- W₉O₃N₁₃ in No. 8: HSE06 HSE06 bulk modulus 264 GPa, HSE06 shear modulus G 168 GPa, Young's modulus calculated with HSE06 417 GPa, characteristic acoustic impedance 76.9 MRayl